{"compound": "BiCa12O3P2Sb3", "space_group": "Fmm2", "method": "revPBE+D3(BJ)", "unit cell volume [Å³]": 1998, "number of formula units Z": 4, "volume per atom [Å³]": 23.79}
{"compound": "SrGa2Ge2", "space_group": "P-3m1", "method": "SG4", "unit cell volume (5 atoms) [Å³]": 113.4, "volume per atom [Å³]": 22.67}
{"compound": "AuLiZn", "space_group": "P3m1", "method": "r2SCAN meta-GGA", "unit cell volume (Z = 3) [Å³]": 134.0}
{"compound": "Ni3O6Pb", "space_group": "P-31m", "method": "r²SCAN+U", "unit cell volume (Z = 1) [Å³]": 118.8, "volume per atom [Å³]": 11.88}
{"compound": "Hf2GeSi2", "space_group": "P4/mbm", "method": "DFT (PBEsol)", "unit cell volume [Å³]": 168.9, "number of formula units Z": 2}
{"compound": "HfMgO6Y2", "space_group": "P2_1/c", "method": "r²SCAN+D3(BJ)", "unit cell volume (Z = 2) [Å³]": 239.5}
{"compound": "KLaO6Ti2", "space_group": "Amm2", "method": "MACE-MPA-0 (machine-learned potential)", "unit cell volume [Å³]": 245.5, "number of formula units Z": 2, "volume per atom [Å³]": 12.28}
{"compound": "Au3Ni3Sn2", "space_group": "Pmm2", "method": "DFT (PBEsol)", "unit cell volume [Å³]": 124.6, "number of atoms in the cell": 8, "volume per atom [Å³]": 15.58}
{"compound": "InLiMn4Rh6", "space_group": "I4/mmm", "method": "PET-OMat-S (machine-learned potential)", "unit cell volume [Å³]": 342.6, "number of formula units Z": 2}
{"compound": "SSiZr", "space_group": "P4/nmm", "method": "DFT-LDA", "unit cell volume [Å³]": 97.56, "number of formula units Z": 2}
{"compound": "Al2SeSi", "space_group": "I-42d", "method": "DFT (PBEsol)", "unit cell volume [Å³]": 372.7, "number of atoms in the cell": 16, "volume per atom [Å³]": 23.30}
{"compound": "cubic NaNbO3", "method": "HSE06 hybrid DFT", "unit cell volume [Å³]": 60.70, "number of atoms in the cell": 5, "volume per atom [Å³]": 12.14}